We ran r²SCAN on Bi3Ni2 (space group R-3c, #167) and found that its formation energy is 0.04 eV per atom. We ran r²SCAN on Mg8PtZn2 (space group C2/m) and found that its interband ε2 (0.5 eV) is 98, its interband ε2 (0.75 eV) is 54, its interband ε2 (1 eV) is 31, its interband ε2 (1.25 eV) is 33, its interband ε2 (1.5 eV) is 40 and its interband ε2 (2 eV) is 21. When Ca6As3O2 (space group I4/mmm) is calculated with r²SCAN, the colour CIELAB (L*) is 47, the colour CIELAB (a*) is -5, the colour CIELAB (b*) is -9 and the colour CIELAB (C*) is 10. We ran rVV10 on C6H4ClN3 (space group P-1) (at 0.5 GPa) (remark: doubtful) and found that its hole mass (harmonic mean over directions) is 4.273 m_e.